compound	symmetry	case	theory	remark	result
Mo₅W₃	No. 44	-	PET-OMAD-S (machine-learned potential)	-	lowest optical phonon at the zone centre (negative if imaginary) 98.76 cm⁻¹
Bi₂Ca₂O₂S₃	No. 12	-	r2SCAN	-	rms displacement at 298 K (O, a) 0.105 Å; rms displacement at 298 K (O, b) 0.095 Å; rms displacement at 298 K (O, c) 0.096 Å; rms displacement at 298 K (S, a) 0.115 Å; rms displacement at 298 K (S, b) 0.092 Å; rms displacement at 298 K (S, c) 0.166 Å
LaAlO₃ (110) [Pm3̄m] covered by Mo (110) [Im3̄m]	-	-	r²SCAN+rVV10	this method failed a lab check: work of separation	work of separation 1.95 J/m²
Mg₄La₃Sr	No. 123	-	PBEsol+U	-	density of states within about 0.2 eV of the Fermi level 1.025 states/eV per atom
Hf₂Al₂Ca₂O₉	No. 60	-	r2SCAN	-	electron effective mass 2.80 m_e
SrN₆	No. 70	-	r2SCAN	-	electron Frohlich coupling 3.75; electron polaron binding 142 meV; electron polaron mass 2.1 m_e; mean longitudinal polar phonon 37 meV
Rb2Pu2F7	Cmmm	-	r2SCAN	-	site moments (Pu) 4.81 μB
Mg₂CaN₂O₈	No. 147	-	HSE06	-	formation energy -1.30 eV/atom
Na₆Cl₅F	No. 12	-	r2SCAN	-	hole mass (at 2° from a) 2.2 m_e; hole mass (along b) 2.8 m_e; hole mass (at 2° from the normal to the ab plane) 20 m_e
TlLiHgTe2	I-4m2	-	LC-ωPBE	-	calculated smallest direct gap 5.742 eV
Bi (011̄2)/ML GaS junction	-	-	r²SCAN+rVV10	-	unrelaxed work of separation 0.261 J/m²; spacing 3.47 Å; work function of the contact 4.14 eV; change of vacuum level on adding the sheet 0.0223 eV
Bi₃ZnHf₅	No. 193	-	r2SCAN	-	reflectance (450 nm) 43 %; reflectance (550 nm) 52 %; reflectance (633 nm) 57 %; reflectance (650 nm) 57 %
InMgY	No. 189	-	r2SCAN	-	highest mode slope 7.4 cm-1/GPa; highest mode Gruneisen parameter 1.55; least Gruneisen parameter of modes from 50 cm-1 1.1; bulk modulus 58 GPa
NiPd2Cu	P4/mmm	-	r2SCAN	-	nearest neighbours (Ni–Pd) 2.60 Å; nearest neighbours (Pd–Cu) 2.60 Å
a-AlHfO (atomic ratio Al:Hf:O = 25:12.5:62.5)	-	Mo_Al defect, arithmetic mean over sites	HSE06	this method failed its lab check; a learned potential made the glass	transition level above valence band (0/-1) 4.31 eV; transition level below conduction band (0/-1) 1.42 eV
MoWN	No. 74	-	PBEsol	-	resistivity at 300 K 38.3 μΩ cm
IrRuCoV	No. 47	-	r2SCAN	-	formation energy -0.25 eV/atom
NiMg₂Ca₂As₃	No. 194	-	r2SCAN	-	volume 21.6 Å³/atom
Ir₂Cr	No. 62	Ir-193 Moessbauer spectrometry	r2SCAN	-	mean isomer shift against Ir metal 0.73 mm/s
Ca2GaNbO6	C2/m	electrons	r²SCAN with spin–orbit coupling	-	highest power factor over relaxation time (300 K) 11 ×10¹⁰ W/(m K² s); highest power factor over relaxation time (600 K) 26 ×10¹⁰ W/(m K² s); highest power factor over relaxation time (900 K) 32 ×10¹⁰ W/(m K² s)
alumotantite (TaAlO₄)	-	-	r2SCAN	-	calculated least direct gap 3.96 eV
FeVO4	P-1	-	r²SCAN+U+rVV10	-	hole mass (at 20° from the normal to the ab plane) 2.0 m_e; hole mass (at 14° from [1−10]) 5.0 m_e; hole mass (at 15° from [110]) 11 m_e
AuCu₃Sr₂Ge₄	No. 115	-	r2SCAN	-	states at the Fermi level per eV per atom of its element (Sr 4d) 0.35; states at the Fermi level per eV per atom of its element (Cu 3d) 0.14; states at the Fermi level per eV per atom of its element (Au 5d) 0.16; states at the Fermi level per eV per atom of its element (Ge 4s) 0.057; states at the Fermi level per eV per atom of its element (Ge 4p) 0.51
ZnCdS₂	No. 26	-	r2SCAN	-	mean linear thermal expansion (200 K) 5.2 ppm/K; mean linear thermal expansion (300 K) 6.3 ppm/K; mean linear thermal expansion (400 K) 6.8 ppm/K; mean linear thermal expansion (500 K) 7.0 ppm/K; mean linear thermal expansion (700 K) 7.2 ppm/K; mean linear thermal expansion (1000 K) 7.3 ppm/K